Task: estimate the r2SCAN result for CaBiSc₂O₆ (R3, rhombohedral).
Answer: principal EFG component Vzz at the Ca site 2.55 ×10²¹ V/m², quadrupole asymmetry parameter for calcium 0.00, Ca NQCC (absolute value) 2.52 MHz, highest-frequency Ca NQR line 0.540 MHz, principal EFG component Vzz at the Bi site -5.00 ×10²¹ V/m² and quadrupole asymmetry parameter for bismuth 0.00

Q: What does r2SCAN give for ZrNbNiSi₂ (C2/m, monoclinic)?
A: The mean interband ε″ (800–2500 nm) is 31.

Task: estimate the HSE06+BSE result for Mg₂TiGeO₆ (R3, rhombohedral).
Answer: electron–hole binding energy of the lowest direct excitonic state 0.901 eV, first bright exciton energy EX 4.154 eV and RI at 589 nm (incl. excitons) 2.099

Task: estimate the HSE06 result for the FePdTeO₆(101) surface (P4₂nm, tetragonal) (terminated by O over Te, O and O, from the bulk band edges).
Answer: surface EA 4.89 eV